Computed values

Calculations on Au2SnZn2 (I4/mmm) with r2SCAN yield a states at the Fermi level per eV per atom of its element (Au 5d) of 0.064, a states at the Fermi level per eV per atom of its element (Zn 3d) of 0.005, a states at the Fermi level per eV per atom of its element (Sn 5s) of 0.058 and a states at the Fermi level per eV per atom of its element (Sn 5p) of 0.52.